Q: What does r2SCAN+U give for Na₂LiVF₆ [P2₁/c, No. 14]?
A: The formation energy is -3.16 eV per atom.

Task: estimate the HSE06 result for ZnPb₃Sn₂Te₆ [C2/m, No. 12] (remark: doubtful: it includes the strain energy of another functional's geometry).
Answer: formation energy -0.35 eV per atom